formula  space group  theory  result
Sc2VO5  Pna21  r2SCAN+U shifted to the HSE06 gap  refractive index at 589 nm (along a) 2.21; refractive index at 589 nm (along b) 2.18; refractive index at 589 nm (along c) 2.52
CsTlZnBr4  P21/m, No. 11  r2SCAN+rVV10 shifted to the HSE06 gap  refractive index at 589 nm (along b) 1.93; refractive index at 589 nm (at 40° from a) 1.97; refractive index at 589 nm (at 17° from c) 1.98
FrTlI2  R-3m, No. 166  r2SCAN+rVV10 shifted to the HSE06 gap  refractive index at 589 nm (across c) 2.08; refractive index at 589 nm (along c) 2.05
Na2SrBr4  Imma, No. 74  r2SCAN+rVV10 shifted to the HSE06 gap  refractive index at 589 nm (along a) 1.67; refractive index at 589 nm (along b) 1.69; refractive index at 589 nm (along c) 1.68
CsLi2TeCl  I4mm, No. 107  r2SCAN+rVV10 shifted to the HSE06 gap  refractive index at 589 nm (across c) 2.00; refractive index at 589 nm (along c) 2.02
La2NpN4  Pbam  r2SCAN shifted to the HSE06 gap  refractive index at 589 nm (along a) 2.97; refractive index at 589 nm (along b) 3.03; refractive index at 589 nm (along c) 3.08
BiTeO4  C2  r2SCAN shifted to the HSE06 gap  refractive index at 589 nm (along b) 2.28; refractive index at 589 nm (along c) 2.29; refractive index at 589 nm (perpendicular to the bc plane) 2.40
huntite-type gadolinium aluminium borate  -  r2SCAN shifted to the HSE06 gap  refractive index at 589 nm (across c) 1.71; refractive index at 589 nm (along c) 1.65
KNaAuSb  Amm2, No. 38  r2SCAN+rVV10 shifted to the HSE06 gap  refractive index at 589 nm (along a) 3.33; refractive index at 589 nm (along b) 3.21; refractive index at 589 nm (along c) 4.80
Ca2Fe(BO3)2  C2/m, No. 12  r2SCAN+U shifted to the HSE06 gap  refractive index at 589 nm (at 15° from c) 1.79; refractive index at 589 nm (along b) 1.82; refractive index at 589 nm (at 12° from a) 1.86
ZrSnO4  C2/c, No. 15  r2SCAN shifted to the HSE06 gap  refractive index at 589 nm (along b) 2.08; refractive index at 589 nm (at 29° from c) 2.11; refractive index at 589 nm (at 13° from a) 2.17
Bi6ScNb3O18  P1, No. 1  r2SCAN shifted to the HSE06 gap  refractive index at 589 nm (at 33° from c) 2.35; refractive index at 589 nm (at 32° from b) 2.38; refractive index at 589 nm (at 8° from a) 2.42
Rb7Au5O2  Immm, No. 71  r2SCAN shifted to the HSE06 gap  refractive index at 589 nm (along a) 2.27; refractive index at 589 nm (along b) 2.24; refractive index at 589 nm (along c) 2.31
SrTi2O5  Cmcm, No. 63  r2SCAN shifted to the HSE06 gap  refractive index at 589 nm (along a) 2.23; refractive index at 589 nm (along b) 2.23; refractive index at 589 nm (along c) 2.30
CaTmCuSe2S  Cmcm, No. 63  r2SCAN shifted to the HSE06 gap  refractive index at 589 nm (along a) 2.82; refractive index at 589 nm (along b) 2.78; refractive index at 589 nm (along c) 2.77
Ag6NiF8  R-3, No. 148  r2SCAN+U shifted to the HSE06 gap  refractive index at 589 nm (across c) 1.91; refractive index at 589 nm (along c) 1.97